First-principles data

| Compound | Symmetry | Theory | Result |
|---|---|---|---|
| SrLi2Y3S6 | C2/m | DFT-r2SCAN | volume of the unit cell (24 atoms) 527.7 Å³ |
| Ir6Sn5B2 | P-62m | r2SCAN+rVV10 | cell volume V (13 atoms) 212.6 Å³ |
| GeS2 | Ibam | r2SCAN+D3(BJ) | volume of the unit cell 310.0 Å³; number of atoms in the cell 12 |
| Sb2InS4Cl | P-1 | PET-OMAD-S (machine-learned potential) | cell volume V 174.7 Å³; number of atoms in the cell 8 |
| CuNiO2 | Pmmm | DFT-PBEsol | volume of the conventional unit cell (12 atoms) 121.1 Å³ |
| Fe5Co3 | I4/mmm | DFT-r2SCAN | cell volume 182.2 Å³; number of atoms in the cell 16 |
| P2TaOsO8 | I-4 | SevenNet-0 (machine-learned potential) | volume of the unit cell 223.5 Å³; number of atoms in the cell 24; volume per atom 9.312 Å³ |
| Rb2Fe(SO4)F2 | P21/m | r2SCAN+U | unit cell volume (Z = 2) 330.6 Å³; volume per atom 16.53 Å³ |
| In5N3P2 | R3m | DFT-r2SCAN | volume of the conventional unit cell (hexagonal axes) 578.7 Å³; number of formula units Z 3 |
| Ta(BF4)F4 | C2/m | r2SCAN+rVV10 | conventional cell volume (40 atoms) 576.0 Å³ |
| Ti2PdAl3 | R-3m | HISS | volume of the unit cell (hexagonal axes) 282.0 Å³; number of atoms in the cell 18 |
| Zn2STe | P3m1 | vdW-DF2 | cell volume V (4 atoms) 109.7 Å³ |
| BCN | P-3m1 | DFT-r2SCAN | conventional cell volume 70.80 Å³; number of atoms in the cell 12 |
| w-BN | P63mc | PET-OMAD-S (machine-learned potential) | unit cell volume 23.49 Å³; number of formula units Z 2 |
| VMoSi2Ge2 | Aem2 | PET-OMat-S (machine-learned potential) | unit cell volume 340.0 Å³; number of formula units Z 4; volume per atom 14.17 Å³ |
| Li2Si2O5 | Ccc2 | SevenNet-0+D3(BJ) (machine-learned potential) | unit-cell volume (36 atoms) 408.5 Å³; volume per atom 11.35 Å³ |
| Ta2NbV3C3 | P3m1 | r2SCAN+D3(BJ)-ATM | cell volume V (9 atoms) 110.8 Å³ |
| Cs2MnAs2 | Cmcm | DFT-PBE | conventional cell volume 704.8 Å³; number of atoms in the cell 20 |
| CuAu7 | Fm-3m | DFT-r2SCAN | cell volume 540.5 Å³; number of formula units Z 4; volume per atom 16.89 Å³ |
| LiBiZr2O6 | P4/mmm | DFT-r2SCAN | volume of the unit cell 138.1 Å³; number of formula units Z 1 |
| LiZn2AlS4 | I-42m | DFT-r2SCAN | unit cell volume 313.1 Å³; number of formula units Z 2 |
| Ag5Zn2Ga4 | C2/m | DFT-r2SCAN | unit cell volume (22 atoms) 370.4 Å³ |
| BaPtZnIn | Cm | DFT-r2SCAN | unit-cell volume (8 atoms) 213.3 Å³ |
| scheelite-type SrMoO4 | I41/a | PET-OMAD-S (machine-learned potential) | conventional cell volume (Z = 4) 344.6 Å³ |